| crystal | space group | theory | magnetic moment per atom [μB per atom] |
|---|---|---|---|
| Cs2GeCl4 | Pnma | r2SCAN+rVV10 | 0.0 |